DFT results

Formula; Space group; System; Method; Remark; Result
FeIr7; Fm-3m, #225; pressurized to 10 GPa; PBEsol+DMFT; not the ground state; Sommerfeld coefficient γ 25.504 mJ/(mol K²)
Bi12O16(AsO4); I23, #197; -; DFT (r2SCAN); -; "energy above hull (E_hull) 20 meV/atom; cohesive energy Ec 3.94 eV/atom; density of states at the Fermi energy 0.17 per eV per atom; unrenormalised electronic heat capacity coefficient 13.2 mJ/(mol K²); crystal density 8.90 g/cm³; spin-orbit-corrected formation energy per atom -1.156 eV/atom"
GaAlB2N4; Pm, #6; -; PET-OMAD-S (machine-learned potential); -; "lowest q = 0 optical phonon frequency ν_opt (minus sign if imaginary) 196.8 cm⁻¹; average linear CTE at room temperature 3.680 ppm/°C; Grüneisen parameter at room temperature 1.046; isobaric heat capacity at room temperature 107.28 J/(mol K); S(298.15 K) 69.104 J/(mol K)"
Sr5Pd2Ga; I4/mcm; -; DFT (r2SCAN); -; "energy above hull (E_hull) 0.0 meV/atom; cohesive energy Ec 2.98 eV/atom; density of states at the Fermi energy 0.33 per eV per atom; unrenormalised electronic heat capacity coefficient 6.24 mJ/(mol K²); crystal density 4.60 g/cm³"
Mg2Co2Sn; P4/mbm, #127; -; DFT (r2SCAN); -; "energy above hull (E_hull) 228 meV/atom; cohesive energy Ec 3.16 eV/atom; density of states at the Fermi energy 0.71 per eV per atom; unrenormalised electronic heat capacity coefficient 8.30 mJ/(mol K²); crystal density 5.57 g/cm³; spin-orbit-corrected formation energy per atom 0.071 eV/atom"
CoInSn; F-43m; -; PBEsol+DMFT; -; Sommerfeld coefficient γ 7.116 mJ/(mol K²)
Mn2VSi; F-43m, #216; -; PBEsol+DMFT; -; Sommerfeld coefficient γ 57.28 mJ/(mol K²)
FePt6Au; P4/mmm; -; DFT (r2SCAN); -; "energy above hull (E_hull) 32 meV/atom; cohesive energy Ec 5.42 eV/atom; density of states at the Fermi energy 0.80 per eV per atom; unrenormalised electronic heat capacity coefficient 15.12 mJ/(mol K²); crystal density 19.4 g/cm³; spin-orbit-corrected formation energy per atom -0.130 eV/atom"
Ba7Au4P; Cm; -; DFT (r2SCAN); -; "energy above hull (E_hull) 44 meV/atom; cohesive energy Ec 3.37 eV/atom; density of states at the Fermi energy 0.74 per eV per atom; unrenormalised electronic heat capacity coefficient 20.9 mJ/(mol K²); crystal density 6.12 g/cm³; spin-orbit-corrected formation energy per atom -0.753 eV/atom"
Ca2NiRhN2; Pmmm; -; DFT (r2SCAN); -; "energy above hull (E_hull) 5 meV/atom; cohesive energy Ec 4.71 eV/atom; density of states at the Fermi energy 0.42 per eV per atom; unrenormalised electronic heat capacity coefficient 5.94 mJ/(mol K²); crystal density 4.83 g/cm³"
LaAu2Sn; Fm-3m, #225; -; DFT (r2SCAN); -; "energy above hull (E_hull) 42 meV/atom; cohesive energy Ec 4.25 eV/atom; density of states at the Fermi energy 0.38 per eV per atom; unrenormalised electronic heat capacity coefficient 3.60 mJ/(mol K²); crystal density 11.48 g/cm³; spin-orbit-corrected formation energy per atom -0.730 eV/atom"
La2FeS4; I-4m2; -; PET-OMat, harmonic, on a structure that the potential relaxed and DFT didn't; -; "upper-to-lower edge frequency ratio of the lowest phonon band gap (machine-learning potential, 1 if no gap) 1; ZPE (MLIP) 32.5 meV/atom; MLIP vibrational entropy S_vib at 298 K 230.3 J/(mol K)"
Li6ZnO4; P42/nmc, #137; -; DFT (r2SCAN); -; "constant-volume heat capacity at 50 K 11 J/(mol K); constant-volume heat capacity at 100 K 52 J/(mol K); constant-volume heat capacity at 200 K 144 J/(mol K); constant-volume heat capacity at 298 K 197 J/(mol K); constant-volume heat capacity at 600 K 251 J/(mol K); constant-volume heat capacity at 1000 K 265 J/(mol K)"
CoRh6Pt2; C2/m; -; DFT (r2SCAN); -; "energy above hull (E_hull) 28 meV/atom; cohesive energy Ec 5.44 eV/atom; density of states at the Fermi energy 1.24 per eV per atom; unrenormalised electronic heat capacity coefficient 26.28 mJ/(mol K²); crystal density 14.17 g/cm³; spin-orbit-corrected formation energy per atom -0.023 eV/atom"
SrAu3Zn2; P6/mmm, #191; -; DFT (r2SCAN); -; "energy above hull (E_hull) 54 meV/atom; cohesive energy Ec 3.00 eV/atom; density of states at the Fermi energy 0.33 per eV per atom; unrenormalised electronic heat capacity coefficient 4.62 mJ/(mol K²); crystal density 11.11 g/cm³; spin-orbit-corrected formation energy per atom -0.514 eV/atom"
Zr5GaSi3; P63/mcm; -; DFT (r2SCAN); -; "energy above hull (E_hull) 108 meV/atom; cohesive energy Ec 5.83 eV/atom; density of states at the Fermi energy 0.60 per eV per atom; unrenormalised electronic heat capacity coefficient 12.78 mJ/(mol K²); crystal density 6.08 g/cm³"
GaAl2Sb3; C2221; -; PET-OMAD-S (machine-learned potential); -; "lowest q = 0 optical phonon frequency ν_opt (minus sign if imaginary) 55.97 cm⁻¹; average linear CTE at room temperature 4.432 ppm/°C; Grüneisen parameter at room temperature 0.494; isobaric heat capacity at room temperature 138.90 J/(mol K); S(298.15 K) 208.32 J/(mol K)"
ZnNi4O8; R-3m, #166; -; r2SCAN+U; -; "vibrational contribution to the entropy at 50 K 9 J/(mol K); vibrational contribution to the entropy at 100 K 36 J/(mol K); vibrational contribution to the entropy at 200 K 112 J/(mol K); vibrational contribution to the entropy at 298 K 190 J/(mol K); vibrational contribution to the entropy at 600 K 376 J/(mol K); vibrational contribution to the entropy at 1000 K 532 J/(mol K)"
Ca3Pd2; R-3; -; DFT (r2SCAN); -; "constant-volume heat capacity at 50 K 54.0 J/(mol K); constant-volume heat capacity at 100 K 95.0 J/(mol K); constant-volume heat capacity at 200 K 116.0 J/(mol K); constant-volume heat capacity at 298 K 120.5 J/(mol K); constant-volume heat capacity at 600 K 123.5 J/(mol K); constant-volume heat capacity at 1000 K 124.5 J/(mol K)"
Er2Al3Ge4; Cmce, #64; -; DFT (r2SCAN); -; "energy above hull (E_hull) 62 meV/atom; density of states at the Fermi energy 0.23 per eV per atom; unrenormalised electronic heat capacity coefficient 4.95 mJ/(mol K²); crystal density 6.90 g/cm³"
NiTiTeO6; P-31c, #163; -; r2SCAN+U; -; "vibrational contribution to the entropy at 50 K 7.2 J/(mol K); vibrational contribution to the entropy at 100 K 31.5 J/(mol K); vibrational contribution to the entropy at 200 K 92.7 J/(mol K); vibrational contribution to the entropy at 298 K 149.4 J/(mol K); vibrational contribution to the entropy at 600 K 279.9 J/(mol K); vibrational contribution to the entropy at 1000 K 388.8 J/(mol K)"
YLuNi2In4; Amm2, #38; -; PBEsol+DMFT; -; Sommerfeld coefficient γ 8.376 mJ/(mol K²)
Hf3TaN2; Cmcm, #63; -; DFT (r2SCAN); -; "energy above hull (E_hull) 102 meV/atom; cohesive energy Ec 7.34 eV/atom; density of states at the Fermi energy 0.34 per eV per atom; unrenormalised electronic heat capacity coefficient 4.86 mJ/(mol K²); crystal density 13.91 g/cm³; spin-orbit-corrected formation energy per atom -1.242 eV/atom"
TaRuRhIr; Pmmm, #47; -; DFT (r2SCAN); -; "energy above hull (E_hull) 5 meV/atom; cohesive energy Ec 7.27 eV/atom; density of states at the Fermi energy 0.70 per eV per atom; unrenormalised electronic heat capacity coefficient 6.56 mJ/(mol K²); crystal density 16.45 g/cm³; spin-orbit-corrected formation energy per atom -0.566 eV/atom"
LaZnSbS; R-3m, #166; -; r2SCAN+rVV10; -; "vibrational contribution to the entropy at 50 K 23.2 J/(mol K); vibrational contribution to the entropy at 100 K 62.4 J/(mol K); vibrational contribution to the entropy at 200 K 119.2 J/(mol K); vibrational contribution to the entropy at 298 K 156.4 J/(mol K); vibrational contribution to the entropy at 600 K 224.4 J/(mol K); vibrational contribution to the entropy at 1000 K 274.8 J/(mol K)"
Y3Mg3AuAl2; P-62m; -; DFT (r2SCAN); -; "energy above hull (E_hull) 0.0 meV/atom; cohesive energy Ec 3.63 eV/atom; density of states at the Fermi energy 0.41 per eV per atom; unrenormalised electronic heat capacity coefficient 8.73 mJ/(mol K²); crystal density 4.68 g/cm³; spin-orbit-corrected formation energy per atom -0.520 eV/atom"
V4CrIr5; P4/mmm, #123; -; DFT (r2SCAN); -; "energy above hull (E_hull) 43 meV/atom; cohesive energy Ec 6.27 eV/atom; density of states at the Fermi energy 0.97 per eV per atom; unrenormalised electronic heat capacity coefficient 23.0 mJ/(mol K²); crystal density 14.79 g/cm³; spin-orbit-corrected formation energy per atom -0.493 eV/atom"
VMnIrCo; Pmmm, #47; -; PBEsol+DMFT; -; Sommerfeld coefficient γ 25.400 mJ/(mol K²)
orthorhombic silicon monophosphide (SiP); Cmc21, #36; -; r2SCAN+rVV10; -; "constant-volume heat capacity at 50 K 5.4 J/(mol K); constant-volume heat capacity at 100 K 16.0 J/(mol K); constant-volume heat capacity at 200 K 32.0 J/(mol K); constant-volume heat capacity at 298 K 40.0 J/(mol K); constant-volume heat capacity at 600 K 47.0 J/(mol K); constant-volume heat capacity at 1000 K 48.8 J/(mol K)"
NbNiZn2; I4/mmm, #139; -; DFT (r2SCAN); -; "energy above hull (E_hull) 87 meV/atom; cohesive energy Ec 3.67 eV/atom; density of states at the Fermi energy 0.47 per eV per atom; unrenormalised electronic heat capacity coefficient 4.48 mJ/(mol K²); crystal density 8.38 g/cm³"
dipotassium ditelluride; Pbam, #55; -; PET-OMAD-S (machine-learned potential); -; "lowest q = 0 optical phonon frequency ν_opt (minus sign if imaginary) 13.88 cm⁻¹; average linear CTE at room temperature 41.53 ppm/°C; Grüneisen parameter at room temperature 1.728; isobaric heat capacity at room temperature 3.139 k_B per atom; S(298.15 K) 5.892 k_B per atom"
Y8Cu2S; C2/m, #12; -; DFT (r2SCAN); -; "energy above hull (E_hull) 44 meV/atom; cohesive energy Ec 4.44 eV/atom; density of states at the Fermi energy 0.74 per eV per atom; unrenormalised electronic heat capacity coefficient 19.2 mJ/(mol K²); crystal density 4.78 g/cm³"